Simulation summary

Task: estimate the DFT (r2SCAN) result for AsS2 [C2].
Answer: energy barrier for interlayer sliding 2.44 meV/Å² and sliding barrier ΔE_slide (larger value if there are two inequivalent gaps) 2.44 meV/Å²

Q: What does r²SCAN+rVV10 give for Cu2MoBr6 [R-3]?
A: The energy barrier for interlayer sliding is 2.19 meV/Å².